First-principles data

DFT-r2SCAN predicts that Li₁₀B₁₄O₂₅Cl₂ (#196) (remark: signs depend on the cell's orientation) has a r41^ion of -0.44 pm/V. r²SCAN and r²SCAN+rVV10 predicts that MgZnTeSe (#160) (remark: signs depend on the cell's orientation) has a r22^ion of 0.04 pm/V, a r33^ion of -0.23 pm/V, a r13^ion of -0.18 pm/V and a r51^ion of 0.15 pm/V. r²SCAN and r²SCAN+rVV10 predicts that CIPS (CuInP2S6) (Cc) (remark: signs depend on the cell's orientation) has a r33^ion of 5.62 pm/V, a r31^ion of 0.91 pm/V, a r53^ion of 0.41 pm/V, a r51^ion of 0.07 pm/V, a r42^ion of 0.00 pm/V and a r23^ion of -0.59 pm/V. DFT-r2SCAN predicts that Rb₂SnO₂ (#19) (remark: signs depend on the cell's orientation) has a r63^ion of -0.06 pm/V, a r41^ion of 0.94 pm/V and a r52^ion of 0.55 pm/V. DFT-r2SCAN predicts that Ag2ScInS4 (I-4) (remark: signs depend on the cell's orientation) has a r63^ion of -2.89 pm/V, a r41^ion of -2.76 pm/V, a r13^ion of 0.46 pm/V and a r51^ion of 0.42 pm/V. r²SCAN and r²SCAN+rVV10 gives LiGa(NH₂)₄ (#4) (remark: signs depend on the cell's orientation) a r22^ion of -0.98 pm/V, a r61^ion of -0.52 pm/V, a r52^ion of 0.56 pm/V, a r32^ion of -0.29 pm/V, a r43^ion of 0.19 pm/V and a r41^ion of 0.16 pm/V. r²SCAN and r²SCAN+rVV10 predicts that BaAg₂SiSe₂S₂ (#5) (remark: signs depend on the cell's orientation) has a r43^ion of -4.28 pm/V, a r12^ion of 1.10 pm/V, a r61^ion of 0.88 pm/V, a r32^ion of -1.18 pm/V, a r41^ion of -1.37 pm/V and a r63^ion of -0.99 pm/V. DFT-r2SCAN gives SrGe₆N₈ (#44) (remark: signs depend on the cell's orientation) a r23^ion of -1.99 pm/V, a r13^ion of -2.22 pm/V, a r42^ion of -0.76 pm/V, a r33^ion of -0.99 pm/V and a r51^ion of 0.30 pm/V. DFT-r2SCAN predicts that InGeNbO₆ (#102) (remark: signs depend on the cell's orientation) has a r33^ion of 4.27 pm/V, a r51^ion of -0.63 pm/V and a r13^ion of 0.41 pm/V. r²SCAN and r²SCAN+rVV10 gives MgCdSeS (#156) (remark: signs depend on the cell's orientation) a r22^ion of 0.63 pm/V, a r33^ion of -0.50 pm/V, a r13^ion of -0.36 pm/V and a r51^ion of -0.23 pm/V. r²SCAN and r²SCAN+U predicts that SrNiO₃ (strontium nickelate) (#186) (remark: signs depend on the cell's orientation) has a r33^ion of 3.50 pm/V, a r13^ion of 2.92 pm/V and a r51^ion of 0.42 pm/V. DFT-r2SCAN predicts that GaIrS (Pmn21) (remark: signs depend on the cell's orientation) has a r33^ion of 0.58 pm/V, a r51^ion of 1.26 pm/V, a r13^ion of 0.33 pm/V, a r23^ion of 0.87 pm/V and a r42^ion of 0.57 pm/V. DFT-r2SCAN predicts that chalcopyrite BeGeP₂ (remark: signs depend on the cell's orientation) has a r63^ion of 0.22 pm/V and a r41^ion of 0.32 pm/V. DFT-r2SCAN gives Y₂ScInS₆ (#146) (remark: signs depend on the cell's orientation) a r33^ion of 2.13 pm/V, a r22^ion of -0.52 pm/V, a r11^ion of -0.57 pm/V, a r13^ion of -0.10 pm/V, a r41^ion of -0.31 pm/V and a r51^ion of 0.22 pm/V. DFT-r2SCAN gives BaNbVO₆ (#143) (remark: signs depend on the cell's orientation) a r51^ion of 3.89 pm/V, a r11^ion of -2.19 pm/V, a r22^ion of 1.55 pm/V, a r13^ion of 1.03 pm/V, a r41^ion of 0.32 pm/V and a r33^ion of 1.28 pm/V. r²SCAN and r²SCAN+rVV10 gives C4H12AgNS5 (Cc) (remark: signs depend on the cell's orientation) a r33^ion of -1.39 pm/V, a r31^ion of 0.77 pm/V, a r53^ion of 0.07 pm/V, a r11^ion of 0.72 pm/V, a r23^ion of -1.82 pm/V and a r21^ion of -0.13 pm/V. DFT-r2SCAN gives BaSi₂O₂N₂ (#36) (remark: signs depend on the cell's orientation) a r42^ion of 1.61 pm/V, a r51^ion of -0.52 pm/V, a r13^ion of -0.16 pm/V, a r33^ion of 0.10 pm/V and a r23^ion of 0.25 pm/V. r²SCAN and r²SCAN+rVV10 predicts that MgCdSe₂ (#115) (remark: signs depend on the cell's orientation) has a r51^ion of 0.55 pm/V and a r13^ion of 0.30 pm/V. DFT-r2SCAN predicts that La₂ZnTi₂O₈ (#115) (remark: signs depend on the cell's orientation) has a r13^ion of -0.87 pm/V and a r51^ion of -0.04 pm/V. DFT-r2SCAN gives LaGaOSe₂ (#29) (remark: signs depend on the cell's orientation) a r33^ion of -0.11 pm/V, a r42^ion of -0.21 pm/V, a r51^ion of -0.21 pm/V, a r13^ion of -0.12 pm/V and a r23^ion of 0.04 pm/V. DFT-r2SCAN predicts that CaLaMgNbO6 (Cm) (remark: signs depend on the cell's orientation) has a r62^ion of -8.51 pm/V, a r42^ion of -3.57 pm/V, a r21^ion of -2.55 pm/V, a r33^ion of 2.64 pm/V, a r23^ion of -2.57 pm/V and a r51^ion of -2.40 pm/V.